Simulation summary

U3Ir3Sb4 (I-43d, no. 220) by DFT (r2SCAN) → mean Bader atomic volume of uranium 20.8 Å³, mean Bader atomic volume of iridium 22.7 Å³, mean Bader atomic volume of antimony 24.1 Å³
Na2Cu2Si4O11 (P-1), (01-1) surface, ending in Cu over NaO by DFT (r2SCAN) → surface energy γ 0.6 J m⁻²